Computed values

[r2SCAN] PtFe2Hf8 [C2/m]: energy above hull = 144 meV/atom, cohesive energy = 6.15 eV/atom, states at Fermi level = 0.74 per eV per atom, unenhanced Sommerfeld coefficient = 19.2 mJ/(mol K²), density = 13.49 g/cm³, formation energy with spin-orbit coupling = -0.160 eV/atom
[r2SCAN] AgNiLa2 [P2_1/m]: energy above hull = 4 meV/atom, cohesive energy = 4.11 eV/atom, states at Fermi level = 0.85 per eV per atom, unenhanced Sommerfeld coefficient = 7.96 mJ/(mol K²), density = 7.12 g/cm³
[r2SCAN] InPt2SrSb [P2_1/m]: energy above hull = 35 meV/atom, cohesive energy = 4.49 eV/atom, states at Fermi level = 0.50 per eV per atom, unenhanced Sommerfeld coefficient = 5.90 mJ/(mol K²), density = 10.23 g/cm³, formation energy with spin-orbit coupling = -0.839 eV/atom
[r2SCAN] Zr5Se4 [I4/m]: energy above hull = 107 meV/atom, cohesive energy = 5.57 eV/atom, states at Fermi level = 0.64 per eV per atom, unenhanced Sommerfeld coefficient = 13.50 mJ/(mol K²), density = 6.41 g/cm³
[r2SCAN] CoZrMg2 [P4mm]: energy above hull = 105 meV/atom, cohesive energy = 3.51 eV/atom, states at Fermi level = 0.46 per eV per atom, unenhanced Sommerfeld coefficient = 4.28 mJ/(mol K²), density = 4.29 g/cm³
[r2SCAN+rVV10] Nb2AgSe4 [P3m1]: energy above hull = 38 meV/atom, cohesive energy = 4.76 eV/atom, states at Fermi level = 0.50 per eV per atom, unenhanced Sommerfeld coefficient = 8.33 mJ/(mol K²), density = 6.79 g/cm³
[r2SCAN+rVV10] ZnHgKRbAs2 [P3m1]: energy above hull = 39 meV/atom, cohesive energy = 2.20 eV/atom, states at Fermi level = 0.02 per eV per atom, unenhanced Sommerfeld coefficient = 0.30 mJ/(mol K²), density = 5.20 g/cm³, formation energy with spin-orbit coupling = -0.496 eV/atom
[r2SCAN] Al3CuHf2 [Cm]: energy above hull = 56 meV/atom, cohesive energy = 5.01 eV/atom, states at Fermi level = 0.35 per eV per atom, unenhanced Sommerfeld coefficient = 4.92 mJ/(mol K²), density = 8.25 g/cm³, formation energy with spin-orbit coupling = -0.446 eV/atom
[r2SCAN] Ga4AgIrY2 [Amm2]: energy above hull = 42 meV/atom, cohesive energy = 4.37 eV/atom, states at Fermi level = 0.38 per eV per atom, unenhanced Sommerfeld coefficient = 7.20 mJ/(mol K²), density = 8.46 g/cm³, formation energy with spin-orbit coupling = -0.673 eV/atom
[r2SCAN] Zn6Ti5Mg [Immm]: energy above hull = 36 meV/atom, cohesive energy = 3.04 eV/atom, states at Fermi level = 0.40 per eV per atom, unenhanced Sommerfeld coefficient = 11.4 mJ/(mol K²), density = 5.82 g/cm³
[r2SCAN] WV3 [P4/mmm]: energy above hull = 7 meV/atom, cohesive energy = 5.54 eV/atom, states at Fermi level = 1.21 per eV per atom, unenhanced Sommerfeld coefficient = 11.44 mJ/(mol K²), density = 10 g/cm³, formation energy with spin-orbit coupling = -0.037 eV/atom
[r2SCAN] GaNi3Ca2 [P6_3/mmc]: energy above hull = 46 meV/atom, cohesive energy = 3.75 eV/atom, states at Fermi level = 0.60 per eV per atom, unenhanced Sommerfeld coefficient = 8.52 mJ/(mol K²), density = 5.62 g/cm³
[r2SCAN+rVV10] Mg2In5Bi5 [C2/m]: energy above hull = 71 meV/atom, cohesive energy = 2.51 eV/atom, states at Fermi level = 0.32 per eV per atom, unenhanced Sommerfeld coefficient = 9.1 mJ/(mol K²), density = 7.78 g/cm³, formation energy with spin-orbit coupling = -0.033 eV/atom
[r2SCAN] PtPd4Mn [Cmmm]: energy above hull = 0.0 meV/atom, cohesive energy = 4.51 eV/atom, states at Fermi level = 0.64 per eV per atom, unenhanced Sommerfeld coefficient = 9.06 mJ/(mol K²), density = 12.54 g/cm³, formation energy with spin-orbit coupling = -0.288 eV/atom
[r2SCAN] NiCoLaSi2 [I-4m2]: energy above hull = 0.0 meV/atom, cohesive energy = 5.26 eV/atom, states at Fermi level = 0.45 per eV per atom, unenhanced Sommerfeld coefficient = 5.30 mJ/(mol K²), density = 6.37 g/cm³
[r2SCAN] AgCu4 [Pmmn]: energy above hull = 54 meV/atom, cohesive energy = 3.64 eV/atom, states at Fermi level = 0.27 per eV per atom, unenhanced Sommerfeld coefficient = 3.25 mJ/(mol K²), density = 9.47 g/cm³